{"compound": "YTiGe", "space_group": "P4/nmm, no. 129", "method": "DFT-r2SCAN", "R at λ = 450 nm [%]": 51, "R at λ = 550 nm [%]": 45, "R at λ = 633 nm [%]": 47, "R at λ = 650 nm [%]": 46}
{"compound": "Tl2SeBr4", "space_group": "I4/mmm", "method": "HSEsol", "heat of formation [eV atom⁻¹]": -0.55}
{"compound": "Ca2LaMgN", "space_group": "P4/mmm, no. 123", "method": "r2SCAN+rVV10", "partial DOS of Ca 3d states at EF per eV and Ca atom": 0.28, "partial DOS of La 5d states at EF per eV and La atom": 0.83, "partial DOS of La 4f states at EF per eV and La atom": 0.039, "partial DOS of N 2p states at EF per eV and N atom": 0.029}
{"compound": "HfVCr4", "space_group": "F-43m, no. 216", "method": "DFT-r2SCAN", "atomic volume [Å^3/atom]": 13.5}
{"compound": "InGa3AlSb5", "space_group": "R3m, no. 160", "system": "+2% biaxial strain in the (0001) plane", "method": "DFT-HSE06", "calculated band gap [eV]": 0.27}
{"compound": "LaMnRuGe2", "space_group": "I-4m2", "method": "DFT-r2SCAN", "d ln μ/d ln V of the magnetic moment μ": 0.85, "bulk modulus [GPa]": 108}
{"compound": "Ni2RhB", "space_group": "Pnma, no. 62", "method": "DFT-r2SCAN", "D_calc [g cm⁻³]": 9.56, "decomposition energy ΔEd (compound minus competing phases) [meV/atom]": 1, "cohesive energy of the solid [eV atom⁻¹]": 5.47, "total density of states (TDOS) at EF [per eV per atom]": 0.89}
{"compound": "SrCa2Au3", "space_group": "Cmmm, no. 65", "method": "DFT-r2SCAN", "interband ε2 at 0.5 eV": 32, "interband ε2 at 0.75 eV": 8.9, "interband ε2 at 1 eV": 4.9, "interband ε2 at 1.25 eV": 4.0, "interband ε2 at 1.5 eV": 3.7, "interband ε2 at 2 eV": 3.4}